First-principles data

Task: estimate the r2SCAN+rVV10 result for Ba1 Cl3 O3 Re1 [Cc, no. 9].
Answer: ΔH_f -2.1 eV per atom

Q: What does r2SCAN+rVV10 give for As2 Gd1 Te1 Th2 [P63/mmc, no. 194]?
A: The ΔH_f is -1.5 eV per atom.

Task: estimate the r2SCANh result for Ga1 Ge1 Na3 O5 [Pna21, no. 33].
Answer: ΔH_f -2.0 eV per atom

Q: What does r2SCAN+rVV10 give for Be1 F6 Ge2 [C2, no. 5]?
A: The ΔH_f is -2.6 eV per atom.

Task: estimate the rev-vdW-DF2 result for ordered W0.5Mo0.5Se2 [P-6m2, no. 187].
Answer: ΔH_f -0.6 eV per atom

Task: estimate the r2SCAN result for Lu1 O6 Ta1 Ti1 [Pna21, no. 33].
Answer: ΔH_f -3.5 eV per atom

Q: What does r2SCAN+rVV10 give for BiIrSe2S [Pnma]?
A: The ΔH_f is -0.4 eV per atom.

Q: What does PBEsol give for TiNiAs [Pnma]?
A: The ΔH_f is -0.8 eV per atom.

Q: What does r2SCAN give for K2Mn5S6 [F222]?
A: The ΔH_f is -1.2 eV per atom.

Q: What does r2SCAN give for mercury(II) molybdate [C2/c, no. 15]?
A: The ΔH_f is -1.6 eV per atom.

Q: What does r2SCAN give for LiCrTe2 [I41/amd]?
A: The ΔH_f is -0.6 eV per atom.

Q: What does r2SCAN give for half-Heusler LiCdAs [F-43m, no. 216]?
A: The ΔH_f is -0.6 eV per atom.

Q: What does PBEsol give for Au1 Sc1 Sn1 [P63/mmc, no. 194]?
A: The ΔH_f is -0.7 eV per atom.

Task: estimate the PBE result for hexagonal gallium nitride (remark: doubtful: it includes the strain energy of another functional's geometry).
Answer: ΔH_f -0.4 eV per atom
When it is measured, the formation enthalpy is -37.7 kcal/mol (N2 equilibrium pressure).

Task: estimate the vdW-DF3-opt2 result for titanium(III) sulfide [R3m, no. 160].
Answer: ΔH_f -1.5 eV per atom

Q: What does PBEsol give for Al1 B1 P2 [P3m1, no. 156]?
A: The ΔH_f is -0.2 eV per atom.